We ran r²SCAN+rVV10 on SrLa2YSe4 (P2/m) and found that its states at the Fermi level per eV per atom of its element (Sr 4d) is 0.28, its states at the Fermi level per eV per atom of its element (La 5d) is 0.96, its states at the Fermi level per eV per atom of its element (La 4f) is 0.21, its states at the Fermi level per eV per atom of its element (Y 4d) is 0.72 and its states at the Fermi level per eV per atom of its element (Se 4p) is 0.066.

When ZrNi on Si(111) is calculated with r2SCAN, the interface energy is -0.60 J/m².

When P-4m2 InGaAs2(100) [zincblende (110)] on P-3m1 CaMg2Bi2(0001) is calculated with r²SCAN+rVV10, the work of separation is 0.800 J/m², the shortest distance across is 2.57 Å and the interface dipole is 0.885 eV.

When Y2MgFeC (P4/mmm) is calculated with r2SCAN, the largest spin moment within a sphere is 2.03 μB.

When Y19Ir4In17 (P4/m) is calculated with r2SCAN, the density is 7.24 g/cm³, the energy above competing phases is 12 meV/atom, the cohesive energy is 4.39 eV/atom and the states at Fermi level is 0.51 per eV per atom.

We ran r2SCAN on Cd6S2Se3Te (Pm) (+1.6% uniaxial strain along [001]) and found that its longest distance from Te to its first shell of neighbours is 2.817 Å and its mean transverse strain is -0.490 %.

We ran HSE06 on a (100) slab of Zn4P6N12Te (I-43m) (terminated by a half-occupied layer of P, with 2 Zn beneath, from the bulk band edges) and found that its surface electron affinity is 1.1 eV.

When Ba4Po3O10 (I4/mmm) is calculated with r2SCAN, the formation energy is -2.0 eV/atom.

We ran r²SCAN+rVV10 on RbAgTcCl6 (P-31c) and found that its electron mass (in the ab plane) is 7.3 m_e and its electron mass (along c) is 40 m_e.

When 1L-phosphorene/1L-PbFI is calculated with r²SCAN+rVV10, the binding energy is 13.18 meV/Å², the spacing is 3.666 Å and the interface dipole is 0.135 eV.

We ran r2SCAN on CdAl4O7 (C2/c) and found that its elastic constant (C11) is 203 GPa, its elastic constant (C12) is 97.4 GPa, its elastic constant (C13) is 100 GPa, its elastic constant (C22) is 234 GPa, its elastic constant (C23) is 104 GPa and its elastic constant (C33) is 222 GPa.

When Ti3TaCo2 (P4/mmm) is calculated with r²SCAN with spin–orbit coupling, the spin magnetisation is 0.20 T.

We ran r²SCAN with spin–orbit coupling on RbAgH2Br4 (I222) and found that its valence spin splitting is 29 meV, its valence spin splitting coefficient α is 0.24 eV Å and its conduction spin splitting is 0.00 meV.

We ran r²SCAN+rVV10 on CuMn2Te4 (Fd-3m) and found that its plasma frequency is 3.19 eV, its rms Fermi velocity is 4.98 ×10⁵ m/s, its resistivity times mean free path is 25.5 ×10⁻¹⁶ Ω m² and its spin polarisation of current is 79 %.

We ran r2SCAN on BaAl2SiS6 (P1) and found that its electron density of states mass is 0.46 m_e, its effective density of conduction states at 300 K is 7.8e+18 per cm³, its distance to the next conduction band is 0.82 eV, its hole mass is 2.3 m_e, its hole density of states mass is 3.8 m_e and its effective density of valence states at 300 K is 1.9e+20 per cm³.

We ran r²SCAN+rVV10 on Y2TiO5(O2) (P21/m) and found that its formation energy is -2.9 eV/atom.

When La2PdO4 (P4/ncc) is calculated with r2SCAN, the mean on site force constant (La) is 181 N/m, the mean on site force constant (Pd) is 300 N/m and the mean on site force constant (O) is 144 N/m.

We ran SCAN on W3MoMn8 (P3m1) and found that its density of states within about 0.4 eV of the Fermi level is 1.183 states/eV per atom.

We ran r2SCAN on ZrNb2Fe9 (R-3m) and found that its mean Bader basin volume (Zr) is 14.1 Å³, its mean Bader basin volume (Nb) is 15.2 Å³ and its mean Bader basin volume (Fe) is 13.2 Å³.

We ran HSE06 on (NH4)2NaInF6 (Fm-3m) and found that its computed least direct gap is 7.64 eV and its computed band gap with spin-orbit coupling is 7.56 eV.

We ran r2SCAN on PdPt3 (Pm-3m) and found that its volume is 15 Å³/atom.

We ran r2SCAN on CsEuTe3O8 (P-1) and found that its electrons per atom (filled shells, Cs 5p) is 5.9, its band centre from the valence band top (filled shells, Cs 5p) is -6.54 eV, its electrons per atom (filled shells, Eu 5d) is 1.2, its band centre from the valence band top (filled shells, Eu 5d) is -3.17 eV, its electrons per atom (filled shells, Eu 4f) is 6.2 and its band centre from the valence band top (filled shells, Eu 4f) is -1.04 eV.

When the (100) surface of Mg2Sn2GeO8 (C2/m) (15.0 Å film) is calculated with r2SCAN, the surface energy is 0.9 J/m2.

We ran r2SCAN on KAu3GeS4 (P2_12_12_1) and found that its computed least direct gap is 2.25 eV.

When a (110) slab of Hf2TcPd (Fm-3m) is calculated with r²SCAN+rVV10, the work function is 4.4 eV.

We ran r2SCAN on MgZr2Cu (P4mm) and found that its electrons per atom (filled shells, Zr 4d) is 3.2, its band centre from the Fermi level (filled shells, Zr 4d) is -1.57 eV, its electrons per atom (filled shells, Cu 3d) is 9.7 and its band centre from the Fermi level (filled shells, Cu 3d) is -3.32 eV.

When CsRbPb2Br6 (P4/mmm) (+3.6% shear strain between [110] and [001]) is calculated with DD-RSH-CAM (remark: doubtful: the k-points may have missed a band edge, or a crossing of bands), the computed band gap is 2.9 eV.

When Li2MgSnS4 (I-4) is calculated with r²SCAN with spin–orbit coupling, the valence split off energy is 0.078 eV, the valence spin splitting is 0.00 meV and the conduction spin splitting is 0.00 meV.

We ran r²SCAN+rVV10 on Tl2TcCl4F2 (C2/m) and found that its electron effective mass is 3.20 m_e.

We ran r2SCAN on PdPtBi (C2/m) and found that its interband ε2 (3 eV) is 12 and its interband ε2 (5 eV) is 7.1.

When CsMnIn2Cl5 (I4/mcm) is calculated with r²SCAN+U+rVV10, the quadrupole coupling size (Mn) is 14.2 MHz, the highest NQR line (Mn) is 4.25 MHz, the field gradient Vzz (In) is -3.11 ×10²¹ V/m², the field gradient's asymmetry (In) is 0.65, the quadrupole coupling size (In) is 58.1 MHz and the highest NQR line (In) is 9.34 MHz.

When a (100) slab of β-TiCu3 (6.4 Å film) is calculated with r2SCAN, the work function is 4.6 eV.